Calculated properties

crystal & symmetry & system & method & remark & result & experiment \\
\hline
hexagonal Sc$_6$IrAs$_2$ & P$\bar{6}$2m, No. 189 & - & DFT (PBEsol) & without LO-TO splitting & highest zone-center phonon frequency 292 cm⁻¹ & - \\
amorphous copper-yttrium (74 at.% Cu and 26 at.% Y) & - & - & DFT (r2SCAN) & a learned potential made the glass & harmonic heat capacity (100 K) 0.255 J/(g K); harmonic heat capacity (150 K) 0.303 J/(g K); harmonic heat capacity (200 K) 0.324 J/(g K); harmonic heat capacity (250 K) 0.335 J/(g K); harmonic heat capacity (300 K) 0.341 J/(g K); harmonic heat capacity (400 K) 0.347 J/(g K) & - \\
Ag2AlGeSe4 & I-4 & - & r²SCAN+rVV10 & - & quadrupole coupling size (Ge) 2.50 MHz; highest NQR line (Ge) 0.417 MHz; field gradient Vzz (Se) 16.6 ×10²¹ V/m²; field gradient's asymmetry (Se) 0.81 & - \\
tetragonal Au$_4$Ag & I4/mmm, No. 139 & neutral silver on the gold site (next to 4 Ag and 8 Au), periodic cell with 25 atoms & r²SCAN+SOC & - & density of states within about 0.4 eV of the Fermi level 0.254 states/eV per atom & - \\
orthorhombic La$_2$CoN$_3$ & Immm, No. 71 & - & r²SCAN + spin-orbit coupling & - & orbital moments (spins along c, Co) 0.065 μB; orbital moments (spins along b, Co) 0.071 μB & - \\
InGeSe & R-3m & holes & r²SCAN + spin-orbit coupling & The undoped crystal's own electrons and holes change the coefficient by 10 μV/K or more up to 10¹⁸ per cm³ at 600 K and up to 10¹⁹ at 900 K, and the second set's often at heavier doping and lower temperature too. Those values hang on the gap, and on giving electrons and holes the same relaxation time. r2SCAN usually makes a gap too narrow. HSE06 gives these bands a gap of 0.71 eV & highest power factor over relaxation time (300 K) 4.9 ×10¹⁰ W/(m K² s); highest power factor over relaxation time (600 K) 12 ×10¹⁰ W/(m K² s); highest power factor over relaxation time (900 K) 19 ×10¹⁰ W/(m K² s) & - \\
SrCuSb & P63/mmc & (11-20) surface, 6.7 Å film & optPBE-vdW & doubtful: it includes the strain energy of another functional's geometry & surface energy 0.87 J/m² & - \\
monoclinic YCuSTe & P2$_1$/c, No. 14 & (1 0 0) surface plane, 12.4 Å thick film & vdW-DF & - & surface ionization energy 4.14 eV & - \\
tetragonal Y$_3$Co$_2$Al$_5$ & P4/mbm, No. 127 & - & DFT (r2SCAN) & The state that began with all its spins parallel has moments of quite other sizes, and lies 12 meV per spin above this order in r2SCAN, which is far less than in the model. So its spins don't follow the model, and none of these values can be relied on & Neel temperature 108 K; mean field temperature 136 K; magnon bandwidth 242 meV & - \\
rhombohedral Y$_4$Mg$_3$Sn & R$\bar{3}$m, No. 166 & - & r²SCAN+rVV10 & - & elongation of the equilibrium shape 1.03; flatness of the equilibrium shape 1; mean surface energy of the equilibrium shape 1.17 J/m²; formation energy of a 5 nm particle -0.083 eV per atom; sphericity of the equilibrium shape 0.96 & - \\
orthorhombic AgCu$_2$F$_8$ & I222, No. 23 & - & hybrid DFT (HSE06) & - & calculated least direct gap 2.21 eV & - \\
Nb6Ru5Ir & Cm & - & DFT (r2SCAN) & - & states at Fermi level with spin-orbit coupling 0.52 per eV per atom; cohesive energy with spin-orbit coupling 6.62 eV/atom & - \\
tetragonal Sc$_2$HfRh$_9$ & P4/mmm, No. 123 & - & DFT (r2SCAN) & - & interband ε2 (0.5 eV) 29; interband ε2 (0.75 eV) 45; interband ε2 (1 eV) 70; interband ε2 (1.25 eV) 68; interband ε2 (1.5 eV) 52; interband ε2 (2 eV) 21 & - \\
cubic Eu$_2$FeH$_6$ & Fm$\bar{3}$m, No. 225 & -0.5% isotropic strain within the (001) plane & DFT (r2SCAN) & - & largest spin moment on one atom 6.792 μB; energy relative to the unstrained cell 0.225 meV/atom; mean in-plane stress, positive in tension -0.687 GPa & - \\
rhombohedral CaNiO$_3$ & R$\bar{3}$c, No. 167 & - & r²SCAN+U & - & colour CIELAB (L*) 68; colour CIELAB (a*) -1; colour CIELAB (b*) -6; colour CIELAB (C*) 6 & - \\
cubic WTeO$_6$ & Fm$\bar{3}$m, No. 225 & - & DFT (r2SCAN) & - & mean Bader charge (W) 3.28 e; mean Bader charge (Te) 3.72 e; mean Bader charge (O) -1.17 e & - \\
Ca₄AsNSe & I4mm & - & DFT (r2SCAN) & - & elastic constant (C11) 123 GPa; elastic constant (C12) 15.3 GPa; elastic constant (C13) 32.7 GPa; elastic constant (C33) 116 GPa; elastic constant (C44) 36.1 GPa; elastic constant (C66) 37.5 GPa & - \\
Ca2HfSnN4 & P2/m & - & hybrid DFT (HSE06) & - & electronic permittivity 6.72; refractive index 2.59; birefringence 0.275; reflectance below the gap 0.196; electronic polarisability 16.4 Å³ per formula unit & - \\
orthorhombic Rb$_6$PtSn & Amm2, No. 38 & - & DFT (r2SCAN) & - & magnetisation 0.010 T; spin polarisation at Fermi level 3 % & - \\
monoclinic TaIrTe$_4$ & Cm, No. 8 & - & r²SCAN+rVV10 & - & interband ε2 (3 eV) 12; interband ε2 (5 eV) 11 & - \\
stannite Ag$_2$CdSnS$_4$ & - & silver monovacancy, in the growth regime where the defect forms most readily & r²SCAN+rVV10 with HSE06 band edges & - & formation energy with Fermi level at valence band top (charge +1) 1.35 eV; formation energy with Fermi level at valence band top (charge 0) 1.20 eV; formation energy with Fermi level at valence band top (charge -1) 1.29 eV & - \\
orthorhombic Mn$_2$WO$_5$ & Pbca, No. 61 & - & r²SCAN+U & - & largest atomic moment 4.14 μB; magnetisation 0.00 T; lead of parallel spins over the best other order -18 meV per magnetic atom & - \\
rhombohedral MgB$_9$N & R$\bar{3}$m, No. 166 & - & DFT (r2SCAN) & - & elastic constant (C11) 487 GPa; elastic constant (C12) 92.4 GPa; elastic constant (C13) 101 GPa; elastic constant (C33) 393 GPa; elastic constant (C44) 178 GPa; elastic constant (C14) -33.0 GPa & - \\
monoclinic Sr$_2$Ge$_2$Si & C2/m, No. 12 & - & DFT (r2SCAN) & - & states at the Fermi level 0.29 per eV per atom & - \\
tetragonal Zr$_2$SiAs$_3$ & P$\bar{4}$m2, No. 115 & - & DFT (r2SCAN) & - & nearest neighbours (Si–As) 2.59 Å; nearest neighbours (Zr–As) 2.78 Å & - \\
La2MgMnO6 & R-3 & - & r²SCAN+U & - & rms displacement along one axis at 298 K (La) 0.075 Å; rms displacement along one axis at 298 K (Mg) 0.067 Å; rms displacement along one axis at 298 K (Mn) 0.056 Å; rms displacement along one axis at 298 K (O) 0.092 Å & - \\
trigonal La$_3$N$_2$S & P$\bar{3}$m1, No. 164 & - & DFT (r2SCAN) & - & permittivity at 633 nm (ε1) 3.1; permittivity at 633 nm (ε2) 0.65 & - \\
orthorhombic Mg$_8$RhIn$_2$ & Immm, No. 71 & - & DFT (r2SCAN) & - & permittivity at 633 nm (ε1) -12; permittivity at 633 nm (ε2) 33 & - \\
rhombohedral MgTe & R3m, No. 160 & - & DFT (PBEsol) & - & lowest optical phonon at the zone centre (negative if imaginary) 29.18 cm⁻¹; mean electronic relative permittivity 5.603; long-wavelength refractive index (mean over directions) 2.367; birefringence (extraordinary less ordinary index) 0.013 & - \\
tetragonal YScFe$_4$B$_4$ & P4/mmm, No. 123 & - & DFT (r2SCAN) & - & states at the Fermi level per eV per atom of its element (Y 4d) 0.32; states at the Fermi level per eV per atom of its element (Sc 3d) 0.43; states at the Fermi level per eV per atom of its element (Fe 3d) 0.43; states at the Fermi level per eV per atom of its element (B 2p) 0.18 & - \\
fluorite-type CoF$_2$ & - & - & r²SCAN+U & - & gap slope with pressure 21.0 meV/GPa; calculated gap slope with log volume -2.91 eV; calculated least direct gap slope with log volume -0.26 eV; log moment slope with log volume 0.04; hydrostatic bulk modulus 139 GPa & CoF2 (rutile, P42/mnm): bulk modulus 110.41 GPa (298 K, adiabatic, Hill average from single-crystal elastic constants, ultrasonic pulse) \\
cubic InAs(110) grown on trigonal SiO$_2$(01$\bar{1}$1) & - & - & r²SCAN+rVV10 with HSE06 band edges & - & valence offset (film less substrate) 3.60 eV; conduction offset (film less substrate) -3.97 eV & - \\